DFT results

1. NH4TiOF3 (space group Pma2): r2SCAN+rVV10 (remark: has imaginary modes) minimum phonon frequency (negative if imaginary) -213 1/cm, frequency of the highest phonon mode 3454 1/cm, frequency of the uppermost LO branch as q → 0 3450 1/cm
2. Sr2V2O7 (010) surface (space group C2/m), Sr termination above 2 O, from the bulk band edges: HSE06 VBM depth below vacuum 6.21 eV
3. ZrTi5Co6 (space group Cmmm): r2SCAN (ρλ)_max (worst transport axis) 13.3 ×10⁻¹⁶ Ω m², spin polarisation of the current 40 %
4. rhombohedral Sb2Te3(0001) grown on ferroelectric orthorhombic ZrO2(100): r2SCAN+rVV10 work of separation 0.34 J/m², minimum interfacial distance 3.20 Å, interface dipole potential -0.40 eV